crystal & space group & functional & result \\
\hline
IrSbAs & P21/c & r2SCAN+D3(BJ)-ATM & volume of the conventional unit cell (Z = 4) 236.6 Å³; volume per atom 19.72 Å³ \\
B2 AgF & - & GGA-PBEsol & volume of the conventional unit cell (Z = 1) 25.75 Å³ \\
YMgPd & P-62m & r²SCAN & volume of the conventional unit cell (Z = 3) 194.9 Å³ \\
ZnCd3Sb4P4 & P1 & r²SCAN & volume of the conventional unit cell 309.4 Å³; number of formula units Z 1 \\
TeSe3O & P1 & r2SCAN+rVV10 & volume of the conventional unit cell (Z = 2) 255.6 Å³ \\
CeGaO3 & R-3c & GGA-PBEsol & volume of the conventional unit cell (hexagonal axes) 345.5 Å³; number of atoms in the cell 30 \\
Al3GaAs4 & P-43m & r²SCAN & volume of the conventional unit cell 182.7 Å³; number of formula units Z 1 \\
HfPdNiZn & F-43m & r²SCAN & volume of the conventional unit cell (Z = 4) 237.4 Å³ \\